First-principles data

Q: What does LDA+U, by the generalised Bloch theorem give for Fe6TeO12 [R-3, no. 148]?
A: The real-space period of the spiral magnetic order using the generalised Bloch theorem is 12 Å.